crystal, space group, case, experiment, theory, Poisson's ratio (Hill average), longitudinal speed of sound in a polycrystal [km/s], transverse speed of sound in a polycrystal [km/s], elastic Debye temperature [K]
FeCoRuGe, F-43m, 1 + 1 superlattice, -, HSE06 hybrid DFT, 0.319, 5.865, 3.027, 433.3
Zr3TiO, "Pm-3m, No. 221", -, -, HISS, 0.238, 6.587, 3.863, 487.7
La4As, "Pm-3m, No. 221", -, -, DFT (PBEsol), 0.350, 3.312, 1.592, 158.6
rock-salt BaO, Fm-3m, -, "Poisson's ratio 0.282 (rock salt, 280 K, adiabatic, Hill average of single-crystal constants, ultrasonic pulse), longitudinal speed of sound 4.489 km/s (rock salt, 280 K, adiabatic, Hill average of single-crystal constants, ultrasonic pulse), transverse speed of sound 2.436 km/s (rock salt, single crystal, 298 K, Hill average from single-crystal constants, ultrasonic pulse), Debye temperature 291.6 K (rock salt, 298 K, from elastic constants, Hill average of single-crystal constants)", DFT (PBEsol), 0.292, 4.571, 2.476, 299.7
BaCuIn3, "Pm-3m, No. 221", -, -, SOGGA, 0.393, 2.975, 1.248, 140.8